Computed values

When VRuPt2 (P4/mmm) is calculated with r²SCAN, the states at Fermi level with spin-orbit coupling is 0.69 per eV per atom and the cohesive energy with spin-orbit coupling is 5.69 eV/atom.